Calculated properties

crystal & symmetry & functional & result \\
\hline
monoclinic Mo4V3W4 & C2/m & r2SCAN & shear modulus 117 GPa; Young modulus 308 GPa; Poisson's ratio σ 0.31; mass per unit volume 12.7 g/cm3; bulk modulus −V(∂P/∂V) 271 GPa; elastic anisotropy (universal index) 0.23 \\
cubic CIr6Sc2 & Fm-3m & r2SCAN & shear modulus 152 GPa; Young modulus 386 GPa \\